{"compound": "MnVBr4", "space_group": "P21/c, No. 14", "method": "r2SCAN+U", "cell volume V (12 atoms) [Å³]": 316.2}
{"compound": "OsSe2", "space_group": "Pa-3", "method": "PET-MAD (a learned potential that was trained on r2SCAN), at its own relaxed structure and not DFT's", "cell volume V (12 atoms) [Å³]": 215.4}